Calculations on cubic Li$_2$Ir$_6$B (#225) with r²SCAN yield a net moment per formula unit of 0.00 μB.

Calculations on orthorhombic Ba$_2$YInTe$_5$ (#36) with HSE yield a total magnetic moment of 0.00 μB/formula unit.

With r²SCAN, we obtain for orthorhombic LiEuBS$_3$ (#62) a total spin moment of 7.00 μB/formula unit.

Calculations on α-Sr2VO4 (I4/mmm) with vdW-DF (remark: other calculations of this phase find no net moment) yield a total spin moment per formula unit of 0.87 μB.

With r²SCAN, we obtain for cubic radium diiodide (RaI$_2$) (#225) a magnetic moment per formula unit of 0.00 μB.

With r²SCAN, we obtain for cubic CoAlSi (#216) a total magnetic moment of 0.00 μB per formula unit.

Calculations on orthorhombic Al$_4$As$_2$Se$_3$ (#36) with r2SCAN+rVV10 yield a total magnetization per formula unit of 0.00 μB.

Calculations on hexagonal HoPtAs (#194) with r²SCAN (remark: 4f moments left out) yield a total spin moment per formula unit of 0.00 μB.

With HSE, we obtain for cubic Pu$_4$Sb$_3$P (#221) (remark: another spin order may be lower) a net magnetisation of 20.02 μB per formula unit.

Calculations on tetragonal FeAuF$_6$ (#87) with r2SCAN+U yield a total magnetic moment of 0.00 μB per formula unit.

With r²SCAN, we obtain for monoclinic Hf$_3$TiO$_8$ (#3) a net moment per formula unit of 0.00 μB.

With GGA-PBEsol, we obtain for orthorhombic WMoMnB$_2$ (#65) (remark: another spin order may be lower) a magnetic moment of 2.01 μB per formula unit.

With r²SCAN, we obtain for hexagonal manganese monophosphide (MnP) (#187) a magnetic moment of 0.00 μB/formula unit.

With r2SCAN+rVV10, we obtain for monoclinic Co$_2$NiCu$_3$As$_3$ (#11) (remark: the magnetic order is undecided) a total magnetic moment of 0.73 μB/formula unit.

With r²SCAN, we obtain for RbFeH3 (P63/mmc) (remark: the magnetic order is undecided) a total magnetic moment of 2.27 μB per formula unit.

Calculations on PtCdSn (F-43m) with GGA-PBE yield a total magnetization per formula unit of 0.00 μB.

With GGA-PBEsol, we obtain for tetragonal Mn$_5$Ga$_3$ (#140) (remark: another spin order may be lower) a magnetic moment of 10.83 μB per formula unit.

Calculations on tetragonal VFeNi$_6$ (#123) with r2SCAN+rVV10 yield a total spin moment per formula unit of 5.19 μB.

Calculations on orthorhombic ScNiSi$_3$ (#65) with r²SCAN yield a magnetic moment of 0.00 μB per formula unit.

Calculations on triclinic CrMn$_2$Fe$_4$ (#1) with r²SCAN yield a total spin moment per formula unit of 13.5 μB.

Calculations on rhombohedral LaRhB (#160) with r²SCAN yield a magnetic moment per formula unit of 0.00 μB.

With GGA-PBEsol, we obtain for rhombohedral NiCu$_3$ (#166) a magnetic moment per formula unit of 0.14 μB.

With r²SCAN, we obtain for BiHfTaO6 (Pna21) a total magnetic moment per formula unit of 0.00 μB.

With r²SCAN, we obtain for tetragonal LuPt$_2$Ge$_2$ (#129) a total spin moment of 0.00 μB/formula unit.